DFT results

With r2SCAN+rVV10, we obtain for amorphous Si$_{0.39}$Mg$_{0.35}$B$_{0.26}$O$_{1.068}$N$_{0.301}$ (remark: a learned potential made the glass) a mean bond length of 1.781 Å and an E$_{form}$ of -2.443 eV/atom.